{"compound": "CsSn2VBr8", "space_group": "P-1", "method": "r2SCAN+U+rVV10", "average on-site plus induced spin moment μs per V [Bohr magnetons]": 2}
{"compound": "sodium vanadium oxide (NaV2O4)", "space_group": "C2/c", "method": "r2SCAN+U", "average on-site plus induced spin moment μs per V [Bohr magnetons]": 1.5}
{"compound": "calcium lanthanum ruthenium oxide (Ca2LaRuO6)", "space_group": "Pc", "method": "r2SCAN", "average on-site plus induced spin moment μs per Ru [Bohr magnetons]": 3}
{"compound": "Pb2CoTeO6", "space_group": "P-1", "method": "r2SCAN+U", "average on-site plus induced spin moment μs per Co [Bohr magnetons]": 3}
{"compound": "cesium silver manganese bromide (Cs3AgMn2Br8)", "space_group": "P-3m1", "method": "r2SCAN+U+rVV10", "average on-site plus induced spin moment μs per Mn [Bohr magnetons]": 5}
{"compound": "Cu2FeGeS4", "space_group": "Pmn2_1", "method": "r2SCAN", "average on-site plus induced spin moment μs per Fe [Bohr magnetons]": 4}
{"compound": "TlSr2YCu2O7", "space_group": "P4/mmm", "method": "r2SCAN", "average on-site plus induced spin moment μs per Cu [Bohr magnetons]": 0.60}
{"compound": "AgCuSbO4", "space_group": "Imma", "method": "r2SCAN+U", "average on-site plus induced spin moment μs per Cu [Bohr magnetons]": 1}
{"compound": "Cu6InO8Cl", "space_group": "Fm-3m", "method": "r2SCAN", "average on-site plus induced spin moment μs per Cu [Bohr magnetons]": 0.59}
{"compound": "Ti-Nb-Mo compound Ti6NbMo2", "space_group": "P-3m1", "method": "r2SCAN", "average on-site plus induced spin moment μs per Nb [Bohr magnetons]": 0.29}
{"compound": "OsCl2F2", "space_group": "Cmmm", "method": "r2SCAN+rVV10", "average on-site plus induced spin moment μs per Os [Bohr magnetons]": 2}
{"compound": "potassium scandium chromium sulfide (K3ScCr2S6)", "space_group": "C2/m", "method": "r2SCAN", "average on-site plus induced spin moment μs per Cr [Bohr magnetons]": 3}
{"compound": "strontium nickel rhodium oxide (Sr3NiRh2O9)", "space_group": "P-3m1", "method": "r2SCAN", "average on-site plus induced spin moment μs per Ni [Bohr magnetons]": 1.84, "average on-site plus induced spin moment μs per Rh [Bohr magnetons]": 2.07}
{"compound": "cesium silver vanadium chloride (CsAgV2Cl8)", "space_group": "P-3", "method": "r2SCAN+U+rVV10", "average on-site plus induced spin moment μs per V [Bohr magnetons]": 2}
{"compound": "calcium ruthenium oxide (CaRuO4)", "space_group": "P-1", "method": "r2SCAN", "average on-site plus induced spin moment μs per Ru [Bohr magnetons]": 2}
{"compound": "LiFeO2", "space_group": "Pna21", "method": "r2SCAN", "average on-site plus induced spin moment μs per Fe [Bohr magnetons]": 4.64}